## Rb2Mn2(SO4)3 langbeinite
r2SCAN+U results
principal EFG component Vzz at the S site: -0.47 ×10²¹ V/m²
asymmetry parameter of the electric field gradient at S: 0.95
size of the S NMR quadrupolar coupling CQ: 0.793 MHz
highest-frequency S NQR line: 0.452 MHz

## tetragonal TiCo4Si2 [P4_2/mnm]
r2SCAN results
Js: 0.85 T
spin polarization at the Fermi level: -16 %

## monoclinic Mn5O8 [C2/m]
PBE0 results
E_form: -1.83 eV/atom

## cubic SiN2(110) surface [Pa-3], 9.4 Å thick layer
r2SCAN results
E_vac − E_VBM: 5.81 eV